Computed values

Q: What does r2SCAN give for PtAlNbO6 (P21)?
A: The net magnetization is 0.0 μB per atom.

Task: estimate the r2SCAN result for the (100) surface of Hf2Ti2N3 (C2/m) (terminated by half a plane of N over Hf).
Answer: work function 5.0 eV